Calculated properties

According to DFT (r2SCAN), potassium hexafluorotantalate(V) (Cmme) has a net spin moment of 0.00 Bohr magnetons per atom. At the PBEsol with the coupling to phonons level, TlPdYb (P-62m) shows a Sommerfeld coefficient of 7.95 mJ/(mol K²). At the SevenNet-l3i5 (machine-learned potential) level, MoHfN2 (P-6m2) shows a lowest optical-branch frequency at the BZ center (negative for an imaginary mode) of 130.5 cm⁻¹. According to DFT (r2SCAN), iridium-site nickel (site 1 of 2) in Ir2MoZrSi2 (Pmn2_1) (1 out of 8) has a lattice constant a of 3.780 Å, a length of lattice vector b of 6.455 Å, a unit-cell edge length c of 7.317 Å, an average nearest-neighbor distance at the 4-coordinate dopant site of 2.409 Å and a change in average atomic volume of -1.040 %. According to DFT (r2SCAN), ScEuLaO4 (I4mm) has a formation energy of -3.53 eV atom⁻¹. At the G0W0 from r²SCAN level, BaHfB2O6 (R-3c) (start: r²SCAN) shows a smallest direct quasiparticle gap from G0W0 on top of r2SCAN of 7.64 eV and a ΔEg (direct minus fundamental, G0W0 from r²SCAN) of 0.00 eV. At the DFT (r2SCAN) level, wolfram (Im-3m) shows an electronic density of states near the Fermi level (within about 0.2 eV) of 0.386 states/eV per atom and a ⟨vF⟩ of 8.707 10⁵ m/s. According to DFT-LDA, Ga2BAs2Sb (I-4m2) (remark: doubtful: it includes the strain energy of another functional's geometry) has a formation energy of 0.08 eV atom⁻¹. At the DFT (r2SCAN) level, PbInNi3S2 (R-3m) shows a mean atomic volume of 17.1 Å³ per atom. At the DFT-LDA level, LuNiBC (P4/nmm) shows an electronic density of states near the Fermi level (within about 0.2 eV) of 0.197 states/eV per atom. At the DFT (r2SCAN) level, ZnRh2Mo (P4/mmm) shows a mean atomic volume of 13.9 Å³ per atom. At the DFT (r2SCAN) level, EuOs3B2 (P6/mmm) shows a rigidity modulus of 119 GPa and a modulus of elasticity of 309 GPa. At the PBEsol+U+V (U and V by linear response) level, iron(II) carbonate (C2/c) (element: Fe) shows a maximum local magnetic moment (PBEsol+U+V) of 3.49 μB. According to r²SCAN with spin-orbit coupling, self-consistent, FeMnHf2 (P4/mmm) has a K (self-consistent r2SCAN+SOC) of 2.99 MJ/m³ and a magnetocrystalline anisotropy energy per magnetic site in r2SCAN with self-consistent spin-orbit coupling of 0.610 meV. At the DFT (PBEsol) level, AlGaAs2 (I-42d) (using the GaAlP2 cell parameters) shows an average distance from each atom to its closest neighbor of 2.361 Å and an average As-site bond length (4 nearest neighbors) of 2.362 Å. When LiBr (Fm-3m) is measured, the bulk modulus is 24.1 GPa (ultrasonic). At the DFT (PBE) level, B1 lithium bromide shows a K0 of 26 GPa.